Computed values

Sc2CuSbTe2 [P2/m]
functional: r²SCAN+rVV10
cell volume V (Z = 2): 301.3 Å³
volume per atom: 25.11 Å³

ordered CdS0.2Te0.8 [Cm]
functional: PBE+D4
cell volume V: 658.1 Å³
number of atoms in the cell: 20

Ca2H3AsO6 [P-62m]
functional: r²SCAN+D3(BJ)-ATM
cell volume V: 128.7 Å³
number of atoms in the cell: 12

CoFeCaP2 [I-4m2]
functional: HSE
cell volume V (10 atoms): 135.7 Å³
volume per atom: 13.57 Å³

tin telluride [Pnma]
functional: rev-vdW-DF2
cell volume V: 256.7 Å³
number of formula units Z: 4

Fe2BP3O12 [P6_3/m]
functional: GGA-PBEsol
cell volume V (Z = 2): 418.3 Å³

InMgZr2 [Pmmm]
functional: GGA-PBEsol
cell volume V (4 atoms): 84.97 Å³
volume per atom: 21.24 Å³

Zn3Ni2Sc [P6/mmm]
functional: r²SCAN
cell volume V: 84.72 Å³
number of atoms in the cell: 6